Simulation summary

Within DFT-r2SCAN, a (110)-oriented surface of Heusler SnTiCo2 (space group Fm-3m) (slab: large) is found to have a F adsorption energy (r2SCAN) of -1.676 eV.
Within DFT-HSE06, free carriers (electrons) in trigonal holmium trihydride is found to have a peak relaxation-time-normalized power factor at 300 K of 2.7 ×10¹⁰ W/(m K² s), a peak relaxation-time-normalized power factor at 600 K of 7.4 ×10¹⁰ W/(m K² s) and a peak relaxation-time-normalized power factor at 900 K of 13 ×10¹⁰ W/(m K² s).